{"compound": "PtRhCo8", "space_group": "P4/m", "method": "r2SCAN", "remark": "another spin order may be lower", "net magnetic moment [μB per formula unit]": 16.55}
{"compound": "BaNiIr2", "space_group": "R3m", "method": "r2SCAN", "remark": "the magnetic order is undecided", "net magnetic moment [μB per formula unit]": 0.00}
{"compound": "K2BaI4", "space_group": "I-42d", "method": "r2SCAN+rVV10", "net magnetic moment [μB per formula unit]": 0.00}
{"compound": "KRuHCl6", "space_group": "P-1", "method": "r2SCAN+rVV10", "net magnetic moment [μB per formula unit]": 0.00}
{"compound": "BaFe2Te3", "space_group": "Amm2", "method": "r2SCAN+rVV10", "net magnetic moment [μB per formula unit]": 0.00}
{"compound": "MgMnSe2", "space_group": "P-4m2", "method": "r2SCAN", "remark": "other calculations of this phase find no net moment", "net magnetic moment [μB per formula unit]": 5.0}
{"compound": "RbTaW4S10", "space_group": "Amm2", "method": "r2SCAN+rVV10", "net magnetic moment [μB per formula unit]": 0.00}
{"compound": "Th3As2Se", "space_group": "Immm", "method": "PBEsol", "net magnetic moment [μB per formula unit]": 0.00}
{"compound": "Fe10GaB3", "space_group": "Fm-3m", "method": "r2SCAN", "net magnetic moment [μB per formula unit]": 23.54}
{"compound": "RuNbO4", "space_group": "Cmmm", "method": "PBE", "net magnetic moment [μB per formula unit]": 0.34}
{"compound": "MnSeO4", "space_group": "Pnma", "method": "r2SCAN+U+rVV10", "net magnetic moment [μB per formula unit]": 0.00}
{"compound": "CsCuHfTeS2", "space_group": "Cmcm", "method": "r2SCAN+rVV10", "net magnetic moment [μB per formula unit]": 0.00}